DFT results

triclinic PrMnGeO5 (space group P-1)
functional: r²SCAN+U shifted to the HSE06 gap
remark: 4f levels left out
E_onset (direct absorption, α = 1/μm): 3.23 eV
calculated optical absorption onset relative to Eg: 0.24 eV
E_onset (direct absorption, α = 10/μm): 4.17 eV
coefficient of direct absorption for 589 nm light: 0.00 per μm
ideal solar cell efficiency for a 0.5 μm thick absorber with direct absorption only: 2.1 %

monoclinic Tl2HI2 (space group C2/m)
functional: r²SCAN+rVV10 shifted to the HSE06 gap
calculated optical absorption onset relative to Eg: 0.14 eV
E_onset (direct absorption, α = 10/μm): 3.14 eV
coefficient of direct absorption for 589 nm light: 0.00 per μm
ideal solar cell efficiency for a 0.5 μm thick absorber with direct absorption only: 8.7 %

tetragonal Ag2GaAlSe4 (space group I-4), point defect H_i, under the most favorable growth conditions for the defect
functional: r²SCAN+rVV10 with HSE06 band edges
defect formation energy with EF halfway between the VBM and CBM: 1.66 eV

triclinic C17H15BrO2S (space group P-1)
functional: r²SCAN+rVV10
mean Bader atomic volume of carbon: 10.1 Å3
mean Bader atomic volume of hydrogen: 6.5 Å3
mean Bader atomic volume of oxygen: 16.3 Å3
mean Bader atomic volume of sulfur: 15.8 Å3
mean Bader atomic volume of bromine: 34.1 Å3

cubic Cs2AgCeI6 (space group Fm-3m)
functional: r²SCAN+U
Ce magnetic moment: 1.03 μB

La4ScGa5 (space group P4/mmm)
functional: r2SCAN
Sc-site Vzz: 1.56 ×10²¹ V/m²
Sc-site field-gradient asymmetry parameter: 0.00
absolute value of eQV_zz/h at the scandium nucleus: 8.29 MHz
highest NQR transition frequency for Sc: 1.78 MHz

tetragonal Sr4Bi2Te (space group I-42d)
functional: r²SCAN+rVV10
V/N: 36.3 Å3/atom

orthorhombic CdBeTe2 (space group Pmc2_1)
functional: r²SCAN+rVV10
calculated electronic band gap Eg in the nonpolar reference state: 0.86 eV